Ga3Nd [Pm-3m, no. 221] / PBEsol+U / net moment: 0.00 μB/formula unit